Calculated properties

We ran r2SCAN with HSE06 band edges on a Si monovacancy in Sr2SiS4 (space group P2_1/m) (at the allowed chemical potentials that minimize its formation energy) (remark: further charges may be stable; By its imaginary polar vibration the perfect crystal would distort at 0 K, and these numbers are for the undistorted form) and found that its energy of defect formation with the Fermi level at the gap centre is 0.89 eV.
When H in an interstitial position in InAsSe3 (space group C2/m) (at the allowed chemical potentials that minimize its formation energy) is calculated with r2SCAN+rVV10 with HSE06 band edges, the energy of defect formation with the Fermi level at the gap centre is 0.90 eV.
When a C-on-O substitution in clinocervantite (SbO2) (8f position, fractional coordinates 0.19, 0.45, 0.68, synthesis conditions most favouring the defect) is calculated with r2SCAN with HSE06 band edges, the energy of defect formation with the Fermi level at the gap centre is 5.23 eV.
When an As monovacancy in ordered AlSb0.5As0.5 (space group I-42d) (at the allowed chemical potentials that minimize its formation energy) is calculated with r2SCAN+rVV10 with HSE06 band edges, the energy of defect formation with the Fermi level at the gap centre is 2.73 eV.